Computed values

[r2SCAN+U] NiTl3K3F8 (R-3m, rhombohedral): mean atomic volume = 19.9 Å^3/atom